Calculated properties

tetragonal Mn6Zn2CN (P4/mmm) / DFT-r2SCAN (remark: the magnetic order is undecided) / largest atomic moment 3.27 μB / magnetisation 0.54 T / size of the spin polarisation at Fermi level 15 % / lead of parallel spins over the best other order -18 meV per magnetic atom
rhombohedral ordered Mg0.8Hg0.2S (R3m), S vacancy (V_S), on the 3a site, fractional coordinates 0, 0, 0.95 / r2SCAN with HSE06 band edges (remark: further charges may be stable) / transition level above valence band (+2/0) 0.55 eV / transition level below conduction band (+2/0) 1.73 eV / transition level above valence band (0/-2) 1.99 eV / transition level below conduction band (0/-2) 0.29 eV
orthorhombic Rh2GeSb (Pmn21) / DFT-r2SCAN / formation energy -0.55 eV/atom
rhombohedral F (R-3m), at p = 6 GPa / rVV10 / lowest optical phonon at the zone centre (negative if imaginary) 63.45 cm⁻¹
trigonal LiAgBaF6 (P312) / DFT-r2SCAN / nearest neighbours (Li–F) 2.04 Å / nearest neighbours (Ag–F) 2.07 Å / nearest neighbours (Ba–F) 2.60 Å
Pnma P2O5(100) on F-43m CdSe(110) / r2SCAN+rVV10 / work of separation 0.122 J/m² / shortest distance across 2.70 Å / interface dipole -0.241 eV
tetragonal Rb3Ta2NCl10 (I4/mmm) / DFT-HSE06 / computed band gap 3.91 eV
Y2Au4AlSi3 (P-4m2) / DFT-r2SCAN / reflectance (450 nm) 50 % / reflectance (550 nm) 49 % / reflectance (633 nm) 50 % / reflectance (650 nm) 49 %
melilite-type K2CoV2O7 / DFT-HSE06 / computed band gap 3.62 eV
orthorhombic HgP2 (Pna21) / HSE06 + spin-orbit coupling / undoped Seebeck coefficient (a, 900 K) 157 μV/K / undoped Seebeck coefficient (b, 900 K) -124 μV/K / undoped Seebeck coefficient (c, 900 K) 39 μV/K
monoclinic VSb(PO4)2 (P21/m) / r2SCAN+U / energy above hull 79 meV/atom / density 3.86 g/cm³ / formation energy with spin-orbit coupling -2.265 eV/atom
Ga6Al2Se5S3 (P3m1), neutral H interstitial, 48-atom cell / r2SCAN+D3(BJ) / largest shift of a host atom 0.391 Å
monoclinic CsKWSe4 (P21/m) / r2SCAN+rVV10 / formation energy -1.00 eV/atom
indium phosphide (100) (F-43m) on lead sulfide (100) (Fm-3m) / r2SCAN+rVV10 / work of separation 0.79 J/m² / shortest distance across 2.75 Å / interface dipole 0.53 eV
orthorhombic BeCoSi2O6 (Ibam) / r2SCAN+U / electron mass (along a) 36 m_e
monoclinic BaSi(PO4)2 (C2/m), As dopant on a Si site (As_Si), in the growth limit that most favours this defect / r2SCAN with HSE06 band edges / formation energy with Fermi level at valence band top (charge +1) -2.29 eV / formation energy with Fermi level at valence band top (charge 0) 1.27 eV / formation energy with Fermi level at valence band top (charge -1) 5.01 eV / formation energy with Fermi level at valence band top (charge -2) 11.08 eV / formation energy with Fermi level at valence band top (charge -3) 17.20 eV
Gd6BiO12 (R-3) / DFT-r2SCAN / vibrational free energy (50 K) 53 meV/atom / vibrational free energy (100 K) 51 meV/atom / vibrational free energy (200 K) 39 meV/atom / vibrational free energy (298 K) 19 meV/atom / vibrational free energy (600 K) -82 meV/atom / vibrational free energy (1000 K) -273 meV/atom
cubic In7IrVO8 (F-43m) / DFT-HSE06 / electronic permittivity 6.18 / refractive index 2.49 / birefringence 0.000 / reflectance below the gap 0.182 / electronic polarisability 39.9 Å³ per formula unit
monoclinic AgPbAsS3 (P21/c) / DFT-r2SCAN / mean Bader basin volume (Ag) 21.0 Å³ / mean Bader basin volume (Pb) 24.9 Å³ / mean Bader basin volume (As) 20.5 Å³ / mean Bader basin volume (S) 25.2 Å³
Cr2GeC (R-3m) / DFT-r2SCAN / interband ε2 (3 eV) 15 / interband ε2 (5 eV) 11
amorphous Hf16.67O66.67Si16.67, Re dopant on a Hf site (Re_Hf), arithmetic mean over sites / DFT-HSE06 (remark: this method missed its lab check; a learned potential made the glass) / vertical level above valence band (charge +3 to +2) 2.41 eV / vertical level below conduction band (charge +3 to +2) 3.53 eV / vertical level above valence band (charge +2 to +1) 3.53 eV / vertical level below conduction band (charge +2 to +1) 2.40 eV / vertical level above valence band (charge +1 to +2) 0.75 eV / vertical level below conduction band (charge +1 to +2) 5.19 eV
cubic ordered Ga0.875Al0.125Sb (F-43m), antisite Ga on the Al sublattice (Ga_Al), in the growth limit that most favours this defect / r2SCAN+rVV10 with HSE06 band edges / formation energy with Fermi level in mid gap -0.05 eV
FeSi-type RuSi, Co dopant on a Ru site (Co_Ru), 1 out of 16 / BLYP / computed gap between filled and empty levels 0.000 eV
tetragonal Y2Cu4Ga3Sn (P-4m2) / DFT-r2SCAN / interband ε2 (3 eV) 11 / interband ε2 (5 eV) 8.3
rhombohedral Bi2Sn3Te6 (R-3m) / r2SCAN+rVV10 / electron density of states mass 0.64 m_e / effective density of conduction states at 300 K 1.3e+19 per cm³ / distance to the next conduction band 0.07 eV / hole mass 0.32 m_e / hole density of states mass 0.32 m_e / effective density of valence states at 300 K 4.5e+18 per cm³
trigonal RbKHgSb (P-3m1) / PET-OMAD-S (machine-learned potential) / bulk modulus 15 GPa
tetragonal UCu2Sn2 (P4/nmm) / rev-vdW-DF2 / magnetic moment 0.52 μB/atom
trigonal AcMn2O6 (P-31m), gap: HSE06, wavelength: 193, period: 100, width: 30, height: 150 / an index that was given by hand (remark: with an index that was given by hand) / wire-grid extinction ratio at 193 nm 19.9 dB / wire-grid transmittance at 193 nm 36 % / film's refractive index n at 193 nm 1.95 / film's extinction coefficient k at 193 nm 0.78
tetragonal NiZnGe (P4/nmm) / DFT-r2SCAN / quadrupole coupling size (Zn) 11.5 MHz / highest NQR line (Zn) 3.46 MHz / field gradient Vzz (Ge) -6.93 ×10²¹ V/m² / field gradient's asymmetry (Ge) 0.00 / quadrupole coupling size (Ge) 32.8 MHz / highest NQR line (Ge) 5.47 MHz
tetragonal CaTi2O4 (I41/a) / r2SCAN+U / distance to the next valence band of its spin 0.00 eV
monoclinic Y3Ag2Ge4 (C2/m) / DFT-r2SCAN / colour CIELAB (L*) 76 / colour CIELAB (a*) 1 / colour CIELAB (b*) 0.00 / colour CIELAB (C*) 1
silicon nitride (10-10) (P63/m) contacted by praseodymium hexaboride (111) (Pm-3m) / r2SCAN+rVV10 with HSE06 band edges (remark: this method failed a lab check: a barrier's change between two metals on one substrate; 4f levels left out) / electron barrier 3.69 eV / hole barrier 2.10 eV